Calculated properties

compound & experiment & method & remark & result \\
\hline
hexagonal Tb(0001)/tetragonal SnO₂(100) contact & - & r2SCAN+rVV10 with HSE06 band edges & this method failed a lab check: a barrier's change between two metals on one substrate; 4f levels left out & n-type Schottky barrier -0.78 eV; p-type Schottky barrier 3.64 eV \\
amorphous Ga0.6Al0.4O1.5 on 3C-SiC & - & r2SCAN with hybrid band edges & a learned potential made the glass; this method failed its lab check & conduction band offset (Ga₀.₆Al₀.₄O₁.₅ minus 3C-SiC) 0.498 eV; valence band offset (barrier for holes from 3C-SiC into Ga₀.₆Al₀.₄O₁.₅) 2.665 eV \\
TaSi₂ on a Si(001) substrate, with Sc segregated at the interface & - & r2SCAN with HSE06 band edges & this method failed its lab check & n-type Schottky barrier 0.56 eV; p-type Schottky barrier 0.56 eV \\
Fe(110)/1L MoS₂ & - & r2SCAN+rVV10 with HSE06 band edges & this method failed a lab check: a barrier's change between two contacts, against spectra & n-type Schottky barrier 0.751 eV; p-type Schottky barrier 1.327 eV \\
VSi₂ on a BAs(001) substrate & - & r2SCAN with HSE06 band edges & this method failed a lab check: a barrier's change between two contacts on one III–V crystal; this method failed a lab check: a barrier's change between two nitrides or other such compounds on Si or Ge & n-type Schottky barrier 1.28 eV; p-type Schottky barrier 0.49 eV \\
NiSi₂ on a Si(110) substrate, with W segregated at the interface & - & r2SCAN with HSE06 band edges & this method failed its lab check & n-type Schottky barrier 0.29 eV; p-type Schottky barrier 0.83 eV \\
NbNi₃ on an InAlAs₂(001) substrate & - & r2SCAN with HSE06 band edges & this method failed its lab check & n-type Schottky barrier 0.68 eV; p-type Schottky barrier 0.68 eV \\
orthorhombic SrRuO₃(100)/tetragonal SnO₂(100) contact & - & r2SCAN+rVV10 with HSE06 band edges & this method failed a lab check: a barrier's change between two metals on one substrate & n-type Schottky barrier 0.00 eV; p-type Schottky barrier 2.85 eV \\
a-Si₀.₈Al₀.₂O₀.₇₆N₀.₇₆ gate dielectric on GaN & - & r2SCAN with hybrid band edges & a learned potential made the glass; this method failed a lab check: barrier for electrons & conduction band offset (Si₀.₈Al₀.₂O₀.₇₆N₀.₇₆ minus GaN) 2.784 eV \\
Cmcm Nb2B3(010) on Pnma CuSbS2(001) & - & r2SCAN+rVV10 with HSE06 band edges & this method failed a lab check: a barrier's change between two metals on one substrate & n-type Schottky barrier 0.85 eV; p-type Schottky barrier 0.79 eV \\
hexagonal RhTe(101̄1)/orthorhombic Cs₂P₃(001) contact & - & r2SCAN+rVV10 with HSE06 band edges & this method failed a lab check: a barrier's change between two metals on one substrate & n-type Schottky barrier 1.33 eV; p-type Schottky barrier 0.06 eV \\
monoclinic CoGe(001)/cubic MgAl₂O₄(100) contact & - & r2SCAN+rVV10 with HSE06 band edges & this method failed a lab check: a barrier's change between two metals on one substrate & n-type Schottky barrier 3.59 eV; p-type Schottky barrier 3.68 eV \\
HfSiO₄(100)/CuZn(110) interface & - & r2SCAN+rVV10 with HSE06 band edges & - & n-type Schottky barrier 2.58 eV \\
orthorhombic Ni₂Si(100)/monoclinic Y₂SiO₅(201̄) contact & - & r2SCAN+rVV10 with HSE06 band edges & this method failed a lab check: a barrier's change between two metals on one substrate & n-type Schottky barrier 2.54 eV; p-type Schottky barrier 4.02 eV \\
baddeleyite-type HfO₂(001)/V(110) interface & - & r2SCAN+rVV10 with HSE06 band edges & - & n-type Schottky barrier 1.48 eV \\
cubic Pt(100)/tetragonal ZnGa₂Te₄(100) contact & - & r2SCAN+rVV10 with HSE06 band edges & this method failed a lab check: a barrier's change between two metals on one substrate & n-type Schottky barrier 1.32 eV; p-type Schottky barrier 0.22 eV \\
hexagonal TaSi₂(101̄0)/cubic CuBr(110) contact & - & r2SCAN+rVV10 with HSE06 band edges & this method failed a lab check: a barrier's change between two metals on one substrate & n-type Schottky barrier 1.13 eV; p-type Schottky barrier 1.06 eV \\
I41/amd Sn(110) on F-43m ZnS(110) & - & r2SCAN+rVV10 with HSE06 band edges & this method failed a lab check: a barrier's change between two metals on one substrate & n-type Schottky barrier 1.71 eV; p-type Schottky barrier 1.69 eV \\
rhombohedral PtCoO₂(011̄2)/monoclinic BiO₂(111̄) contact & - & r2SCAN+rVV10 with HSE06 band edges & this method failed a lab check: a barrier's change between two metals on one substrate & n-type Schottky barrier 0.195 eV; p-type Schottky barrier 2.11 eV \\
tetragonal RuO₂(110)/tetragonal ZrSiO₄(100) contact & - & r2SCAN+rVV10 with HSE06 band edges & this method failed a lab check: a barrier's change between two metals on one substrate & n-type Schottky barrier 3.50 eV; p-type Schottky barrier 2.99 eV \\
tetragonal zirconia-type HfO₂(001)/Pt(001) interface & Pt on HfO2: Schottky barrier for electrons = 3.3 eV (film, from band gap minus valence band offset, XPS) & r2SCAN+rVV10 with HSE06 band edges & - & n-type Schottky barrier 2.67 eV \\
Cr(100)/1L GeSe & - & r2SCAN+rVV10 with HSE06 band edges & the sheet didn't stay whole; this method failed a lab check: a barrier's change between two contacts, against spectra & n-type Schottky barrier 0.20 eV; p-type Schottky barrier 1.67 eV \\
a-B₀.₈Al₀.₂O₁.₅ gate dielectric on GaN & - & r2SCAN with hybrid band edges & a learned potential made the glass; this method failed a lab check: barrier for electrons & conduction band offset (B₀.₈Al₀.₂O₁.₅ minus GaN) 4.449 eV \\
Ta(111)/1L antimonene & - & r2SCAN+rVV10 with HSE06 band edges & the sheet didn't stay whole; this method failed a lab check: a barrier's change between two contacts, against spectra & n-type Schottky barrier 1.133 eV; p-type Schottky barrier 0.336 eV \\